Calculated properties

r²SCAN+rVV10 gives ordered CdTe$_{0.25}$S$_{0.75}$ [R3m] a heat capacity at constant volume (50 K) of 19.6 J/(mol K), a heat capacity at constant volume (100 K) of 33.0 J/(mol K), a heat capacity at constant volume (200 K) of 44.0 J/(mol K), a heat capacity at constant volume (298 K) of 47.0 J/(mol K), a heat capacity at constant volume (600 K) of 49.2 J/(mol K) and a heat capacity at constant volume (1000 K) of 49.6 J/(mol K).
r²SCAN gives Y$_{2}$Pt$_{6}$Si [R$\bar{3}$m] a hull distance of 0.0 meV per atom, an atomization energy per atom of 6.40 eV atom⁻¹, a DOS(E$_{F}$) of 0.33 per eV per atom, a bare electronic specific heat coefficient γ of 7.02 mJ/(mol K²), a D$_{calc}$ of 14.44 g/cm^3 and a formation enthalpy with spin-orbit coupling of -1.135 eV atom⁻¹.
r²SCAN gives TaNb$_{2}$Ru [F$\bar{4}$3m] a hull distance of 18 meV per atom, an atomization energy per atom of 7.04 eV atom⁻¹, a DOS(E$_{F}$) of 0.59 per eV per atom, a bare electronic specific heat coefficient γ of 5.56 mJ/(mol K²), a D$_{calc}$ of 11.7 g/cm^3 and a formation enthalpy with spin-orbit coupling of -0.266 eV atom⁻¹.
r²SCAN gives Ti6Ga2O [Fm-3m] a phonon entropy S$_{ph}$(50 K) of 10.8 J/(mol K), a phonon entropy S$_{ph}$(100 K) of 55.8 J/(mol K), a phonon entropy S$_{ph}$(200 K) of 153.9 J/(mol K), a phonon entropy S$_{ph}$(298 K) of 228.6 J/(mol K), a phonon entropy S$_{ph}$(600 K) of 375.3 J/(mol K) and a phonon entropy S$_{ph}$(1000 K) of 487.8 J/(mol K).